Q: What does r2SCAN, harmonic give for CaCu2Ga in P63/mmc (element: Ga)?
A: The single-axis r.m.s. atomic displacement √⟨u²⟩ of Ga at T = 298 K (r2SCAN meta-GGA) is 0.108 angstrom.